Computed values

Compound & Space group & Method & r2SCAN London penetration depth λ$_{L}$ in the clean limit, including any SOC correction [nm] & Coherence length ξ of the defect-free superconductor from r2SCAN, with any correction for spin-orbit interaction [nm] & Product λ⟨ω²⟩ of EPC constant and mean square phonon frequency [meV²] & ω$_{log}$ (r2SCAN, with any SOC correction) [meV] \\
\hline
Y5Al2O2 & Imma & r2SCAN & 119 & 528 & 166 & 10.7 \\